DFT results

[hybrid DFT (HSE06)] Ta2Ir5Co intermetallic (Amm2): calculated band gap = 0.00 eV
[DFT (r2SCAN)] BaNd2Sc2O7 (barium neodymium scandium oxide) (P4_2/mnm): crystal density = 6.08 g/cc, energy relative to competing phases = -32 meV atom⁻¹
[r2SCAN + spin-orbit coupling] Zn3Ta2O8 (C2/c), electrons: (PF/τ)_max (300 K, abs(S) ≥ 100 μV/K) = 4.1 ×10¹⁰ W/(m K² s)
[r2SCAN+U] NiAlO2 (nickel aluminum oxide) (P2_1/m): rigidity modulus = 91 GPa, Young's modulus of elasticity = 232 GPa
[DFT (r2SCAN)] As3SSc4 (Cmmm) (remark: metallic, and in good metals electrons carry most of the heat): electronic thermal conductivity LσT at room temperature (Wiedemann–Franz) = 44 W/(m·K), ratio of bulk modulus to shear modulus = 1.44, vl = 6.31 km/s, speed of sound (transverse waves) = 3.79 km/s, average speed of sound = 4.19 km/s, TD = 461 K, minimum lattice thermal conductivity κ_min = 1.1 W/(m·K)
[DFT (r2SCAN)] La5Ru2Sb (I4/mcm): reflectance trough wavelength = 470 nm, reflectivity at the bottom of the spectral dip = 51 %
[r2SCAN with HSE06 band edges] CuMgVO4 (copper magnesium vanadium oxide) (Cmcm), v_O defect, site 8g at 0.25 0.02 0.25 (remark: further charges may be stable): (0/2+) CTL above the VBM = 1.48 eV, (0/2+) CTL below the CBM = 1.16 eV
[r2SCAN+rVV10] B2 TmTl(100) on orthorhombic strontium stannate (010): shortest nearest-neighbor distance across the interface = 2.06 Å, dipole-induced potential shift at the interface = 0.12 eV
[PBEsol + spin-orbit coupling] TaNb2Sn intermetallic (P4_2/mmc): a-axis resistivity at room temperature = 140 μΩ-cm, ρc(300 K) = 130 μΩ-cm
[hybrid DFT (HSE06)] non-crystalline Nb–O (28.6 at.% Nb and 71.4 at.% O), Bi_Nb defect, mean over sites (remark: this method failed its lab check; a learned potential made the glass; only 1 of 6 sites gave a value): Hubbard correlation energy U_eff of the center with charge -1 = -1.06 eV
[r2SCAN+rVV10 shifted to the HSE06 gap] Tl5NbS4Cl2 (Amm2): calculated onset energy in excess of the band gap Eg = 0.22 eV, optical absorption edge at 10 μm⁻¹ (direct transitions only) = 3.03 eV, direct absorption coefficient at 589 nm = 0.00 per μm, ideal solar cell efficiency for a 0.5 μm thick absorber with direct absorption only = 8.9 %
[DFT (r2SCAN)] rhombohedral perovskite AlLaO3, (V_La–V_O) defect complex: E_rel (lowest found at r = 4.56 Å, q = -1, zero at the nearest pair) = 0.19 eV, E_rel (lowest found at r = 4.64 Å, q = -1, zero at the nearest pair) = 0.21 eV, E_rel (lowest found at r = 4.65 Å, q = -1, zero at the nearest pair) = 0.21 eV
[DFT (r2SCAN)] CaMg2Zn2In2 intermetallic (R-3m): free-carrier plasma frequency = 4.32 eV, root-mean-square Fermi velocity = 7.46 ×10⁵ m/s, λ × ρ0 = 20.8 ×10⁻¹⁶ Ω m², ωp,min = 3.51 eV, ωp,max = 4.67 eV, resistivity–mean free path product along the best axis = 18.6 ×10⁻¹⁶ Ω m²
[r2SCAN+rVV10 shifted to the HSE06 gap] CrPS2Se2 (C2/m): RI (long-wavelength limit) = 2.72, clamped-ion dielectric permittivity ε(∞) = 7.39, n(589 nm) = 3.05, optical anisotropy Δn in the long-wavelength limit = 0.420, birefringence at 589 nm = 0.620, optical absorption edge at 1 μm⁻¹ (direct transitions only) = 2.47 eV
[r2SCAN+rVV10] SrCaCuAl intermetallic (R3m): imaginary part of the dielectric constant due to interband transitions at 0.5 eV = 61, imaginary part of the dielectric constant due to interband transitions at 0.75 eV = 39, imaginary part of the dielectric constant due to interband transitions at 1 eV = 24, imaginary part of the dielectric constant due to interband transitions at 1.25 eV = 17, imaginary part of the dielectric constant due to interband transitions at 1.5 eV = 12, imaginary part of the dielectric constant due to interband transitions at 2 eV = 6.2
[r2SCAN+rVV10] Cs2Ni3Se4 (cesium nickel selenide) (Fmmm): 1D u_rms(Cs) at 0 K = 0.047 Å, 1D u_rms(Ni) at 0 K = 0.045 Å, 1D u_rms(Se) at 0 K = 0.043 Å